Computed values

We ran PET-OMAD-S+D3(BJ) (machine-learned potential) on Cd2AsBr in P3m1 and found that its cell volume (4 atoms) is 116.6 Å³.

When GdGa2 in P6/mmm is calculated with PET-OMat-S (machine-learned potential), the volume of the conventional unit cell is 64.89 Å³ and the number of formula units Z is 1.

We ran rev-vdW-DF2 on BaPb2P2 in P63/mmc and found that its unit cell volume is 333.2 Å³, its number of atoms in the cell is 10 and its volume per atom is 33.32 Å³.

When AgZrPd2 in P63/mmc is calculated with HSE06, the volume of the unit cell is 143.5 Å³, the number of formula units Z is 2 and the volume per atom is 17.94 Å³.

When KBi in P21/c is calculated with r2SCAN+rVV10, the cell volume V (32 atoms) is 1263 Å³.

When K2NiF4-type dicalcium silicate is calculated with rMS-RPBEl, the cell volume is 154.5 Å³ and the number of formula units Z is 2.

We ran r2SCAN on Sc4NiCu3 in P4/mmm and found that its cell volume V is 132.8 Å³ and its number of atoms in the cell is 8.

We ran r2SCAN on A15 V3Ge in Pm-3n and found that its volume of the unit cell (8 atoms) is 106.5 Å³.